Ta$_5$W$_{11}$ in Pm, No. 6, wavelength: 633, thickness: 10 by PBEsol → ⟨σ$_{abs}$⟩/V over the 400–700 nm band for a small sphere in H₂O 11.2 μm² per μm³, ⟨σ$_{abs}$⟩/V over the 700–1350 nm band for a small sphere in H₂O 4.1 μm² per μm³, avg. imaginary dielectric constant from band-to-band transitions (800–2500 nm) 35.4